Calculated properties

Task: estimate the r2SCAN+rVV10 result for the lithium lanthanum yttrium telluride Li₃LaY₂Te₆ (C2/m, no. 12).
Answer: mh* (⊥ ab plane) 0.28 m₀, hole effective mass along [100] 1.5 m₀ and hole eff. mass (b direction) 1.6 m₀

Q: What does r2SCAN meta-GGA give for SrCaGe₂N₄ (I-4, no. 82)?
A: The m* of holes parallel to the (001) plane is 2.6 m₀ and the mh* along c is 0.57 m₀.

Task: estimate the r2SCAN+rVV10 result for the thallium thulium bismuth selenide Tl₃TmBi₂Se₆ (C2/m, no. 12).
Answer: valence-band hole effective mass at an angle of 5° to the reciprocal axis c* 0.46 m₀, m* of holes at 5° from the a-axis 1.0 m₀ and hole eff. mass (b direction) 1.2 m₀

Q: What does r2SCAN+rVV10 give for the calcium manganese antimonide Ca₂MnSb₂ (Cmc2₁, no. 36)?
A: The mh* along c is 0.48 m₀, the hole eff. mass (b direction) is 1.2 m₀ and the hole effective mass along [100] is 2.0 m₀.

Task: estimate the r2SCAN+rVV10 result for NbOIBrCl (C2).
Answer: hole eff. mass (b direction) 1.1 m₀ and valence-band hole effective mass at an angle of 19° to the reciprocal axis c* 39 m₀

Task: estimate the r2SCAN meta-GGA result for the promethium aluminum hydride PmAlH₆ (R-3m, no. 166).
Answer: m* of holes parallel to the (001) plane 0.85 m₀ and mh* along c 0.96 m₀

Q: What does r2SCAN meta-GGA give for the sodium gadolinium chromium oxide NaGdCr₂O₈ (I-4m2, no. 119)?
A: The m* of holes parallel to the (001) plane is 4.3 m₀ and the mh* along c is 10 m₀.

Q: What does r2SCAN meta-GGA give for YIn(BO₃)₂ (R-3, no. 148)?
A: The m* of holes parallel to the (001) plane is 1.5 m₀ and the mh* along c is 3.5 m₀.

Task: estimate the r2SCAN+rVV10 result for the strontium neptunium bromide SrNpBr₆ (R-3, no. 148).
Answer: m* of holes parallel to the (001) plane 7.6 m₀ and mh* along c 3.0 m₀

Q: What does r2SCAN+rVV10 give for C₁₃H₁₁ClO₃ (P2₁, no. 4)?
A: The valence-band hole effective mass at an angle of 12° to the reciprocal axis c* is 8.4 m₀ and the hole eff. mass (b direction) is 9.3 m₀.

Q: What does r2SCAN meta-GGA give for the lanthanum scandium sulfide La₃ScS₆ (Pnnm, no. 58)?
A: The hole eff. mass (b direction) is 0.35 m₀, the mh* along c is 1.1 m₀ and the hole effective mass along [100] is 1.4 m₀.

Q: What does r2SCAN+rVV10 give for SrGeAs2 (C2/c)?
A: The hole eff. mass (b direction) is 0.93 m₀, the m* of holes at 2° from the a-axis is 1.2 m₀ and the valence-band hole effective mass at an angle of 2° to the reciprocal axis c* is 2.0 m₀.

Q: What does r2SCAN meta-GGA give for LaAu(CO₃)₂ (C2/c, no. 15)?
A: The m* of holes at 13° from the c-axis is 4.8 m₀, the hole eff. mass (b direction) is 20 m₀ and the effective hole mass along a direction tilted 13° from the normal to the b–c plane is 23 m₀.

Q: What does r2SCAN+U+rVV10 give for the vanadium bromide VBr₄ (P-42m, no. 111)?
A: The m* of holes parallel to the (001) plane is 3.6 m₀ and the mh* along c is 11 m₀.

Q: What does r2SCAN+rVV10 give for ZnGa2Te2Se2 (C2)?
A: The hole effective mass along [100] is 0.14 m₀, the hole eff. mass (b direction) is 0.76 m₀ and the mh* (⊥ ab plane) is 7.0 m₀.

Q: What does r2SCAN meta-GGA give for Ca2Mg(PO4)2·2H2O (P-1)?
A: The effective hole mass 17° away from the [10−1] direction is 2.5 m₀, the mh* (15° from b) is 3.8 m₀ and the effective hole mass 5° away from the [111] direction is 7.4 m₀.